r2SCAN predicts that Ag$_{3}$GeSe$_{2}$S$_{2}$ (space group C2) has an energy above hull (E$_{hull}$) of 41 meV per atom, a cohesive energy per atom of 3.14 eV atom⁻¹, an electronic density of states at the Fermi level N(E$_{F}$) of 0.91 per eV per atom, a bare Sommerfeld coefficient of 17.12 mJ/(mol K²) and a theoretical density of 5.36 g/cm3.